When the Sc_As defect in NH4ScAs2O7 [No. 14] (Wyck. 4e, frac. coords [0.44, 0.63, 0.69]) is calculated with r2SCAN with HSE06 band edges (remark: further charges may be stable; The perfect crystal gains by a distortion that a defect or a carrier set off in another calculation, so it is probably unstable at 0 K, and these numbers are for the undistorted form; From another starting structure this defect rearranged the whole cell, so a lower form exists, its energies are upper limits, and its levels may be wrong), the (−/0) level relative to the valence band maximum is 2.47 eV, the (−/0) level's depth below the conduction band minimum is 3.42 eV, the (2−/−) level relative to the valence band maximum is 2.53 eV and the (2−/−) level's depth below the conduction band minimum is 3.36 eV. When the H_i defect in Sr2Bi2O7 [No. 74] is calculated with DD-RSH-CAM, the (0/+) level relative to the valence band maximum is 2.64 eV and the (0/+) level's depth below the conduction band minimum is 0.01 eV. We ran HSE06 on the O_i defect in BaW2TeO9 [No. 4] and found that its (0/+) level relative to the valence band maximum is 1.32 eV, its (0/+) level's depth below the conduction band minimum is 3.29 eV, its (2−/0) level relative to the valence band maximum is 2.83 eV and its (2−/0) level's depth below the conduction band minimum is 1.78 eV. We ran HSE06 on the (S_O–F_i) defect complex in α-quartz SiO2 (remark: S_O–F_i(+3) can rearrange into a lower defect; S_O–F_i(+3) may not be converged; the host may rearrange around S_O–F_i(+3)) and found that its (+/3+) level relative to the valence band maximum is 0.12 eV and its (+/3+) level's depth below the conduction band minimum is 7.66 eV. We ran r2SCAN+rVV10 with HSE06 band edges on the N_Te defect in InGeTe3 [No. 148] (remark: further charges may be stable) and found that its (−/+) level relative to the valence band maximum is 0.10 eV and its (−/+) level's depth below the conduction band minimum is 1.05 eV. When the Se_i defect in BaB2Se4 [No. 9] is calculated with HSE06, the (0/2+) level relative to the valence band maximum is 0.52 eV, the (0/2+) level's depth below the conduction band minimum is 2.41 eV, the (−/0) level relative to the valence band maximum is 2.25 eV, the (−/0) level's depth below the conduction band minimum is 0.67 eV, the (2−/−) level relative to the valence band maximum is 2.37 eV and the (2−/−) level's depth below the conduction band minimum is 0.55 eV. When the V_In defect in Sc2In4O9 [No. 165] (4d site at (1/3, 2/3, 0.02)) is calculated with HSE06 (remark: further charges may be stable), the (−/0) level relative to the valence band maximum is 1.52 eV, the (−/0) level's depth below the conduction band minimum is 2.49 eV, the (3−/−) level relative to the valence band maximum is 1.68 eV and the (3−/−) level's depth below the conduction band minimum is 2.33 eV. We ran DD-RSH-CAM on the F_S defect in Mg3Se2S [No. 9] and found that its (0/+) level relative to the valence band maximum is 3.79 eV, its (0/+) level's depth below the conduction band minimum is 1.01 eV, its (−/0) level relative to the valence band maximum is 4.13 eV and its (−/0) level's depth below the conduction band minimum is 0.67 eV.